DFT results

| Compound | Space group | Theory | Result |
|---|---|---|---|
| LiBO2 | C2/m, #12 | r²SCAN | magnetic moment per atom 0.0 μB per atom |
| Al4CdSb4S | R3m, #160 | HSE | calculated minimum direct energy gap 1.35 eV; calculated band gap including spin-orbit coupling 1.13 eV; ρ_calc 4.29 g/cm³; decomposition energy ΔEd (compound minus competing phases) 7 meV atom⁻¹ |
| AuVTi | P4/nmm, #129 | r²SCAN | electric field gradient Vzz at Ti 0.59 ×10²¹ V/m²; EFG asymmetry parameter η at the Ti site 0.00; unsigned quadrupole coupling constant (QCC) of Ti 3.49 MHz; highest nuclear quadrupole resonance frequency of titanium 0.749 MHz; electric field gradient Vzz at V 0.70 ×10²¹ V/m²; EFG asymmetry parameter η at the V site 0.00 |
| MnAu7 | Fm-3m | r²SCAN | density of states at the Fermi level with spin-orbit coupling 0.36 per eV per atom |